DFT results

| formula | symmetry | functional | calculated electronic band gap [eV] |
|---|---|---|---|
| GaCoBi2O6 | Cm | hybrid DFT (HSE06) | 2.73 |